DFT results

At the DFT (r2SCAN) level, SnIn₃Ag₄Sr₂ [P4̄m2] shows a Sr 4d partial density of states at the Fermi level per eV per Sr atom of 0.52, an Ag 4d partial density of states at the Fermi level per eV per Ag atom of 0.061, an In 5s partial density of states at the Fermi level per eV per In atom of 0.061, an In 5p partial density of states at the Fermi level per eV per In atom of 0.68, a Sn 5s partial density of states at the Fermi level per eV per Sn atom of 0.069 and a Sn 5p partial density of states at the Fermi level per eV per Sn atom of 0.38.

According to DFT (r2SCAN), LuNbSi [P4/nmm] (remark: without LO-TO splitting) has a highest optical phonon frequency at Γ of 318 1/cm.